Calculations on ZrSiS (space group P4/nmm) with r²SCAN+SOC (remark: The undoped crystal's own electrons and holes change the coefficient by 10 μV/K or more up to 10²⁰ per cm³ at 300 K, up to 10²¹ at 600 K and up to 10²¹ at 900 K, and the second set's often at heavier doping and lower temperature too. Those values hang on the overlap, and on giving electrons and holes the same relaxation time. r2SCAN can close a real gap) yield a undoped Seebeck coefficient (a, 600 K) of 18 μV/K, a undoped Seebeck coefficient (a, 900 K) of 24 μV/K and a undoped Seebeck coefficient (c, 900 K) of -43 μV/K. With r²SCAN+SOC, we obtain for CaBi4S7 (space group Cm) (remark: The undoped crystal's own electrons and holes change the coefficient by 10 μV/K or more up to 10¹⁹ per cm³ at 900 K, and the second set's often at heavier doping and lower temperature too. Those values, of which some even have their sign reversed, hang on the gap, and on giving electrons and holes the same relaxation time. r2SCAN usually makes a gap too narrow. HSE06 gives these bands a gap of 1.00 eV) a undoped Seebeck coefficient (best conducting, 600 K) of -461 μV/K, a undoped Seebeck coefficient (best conducting, 900 K) of -358 μV/K, a undoped Seebeck coefficient (second, 600 K) of -261 μV/K, a undoped Seebeck coefficient (second, 900 K) of -215 μV/K, a undoped Seebeck coefficient (third, 600 K) of 574 μV/K and a undoped Seebeck coefficient (third, 900 K) of 398 μV/K.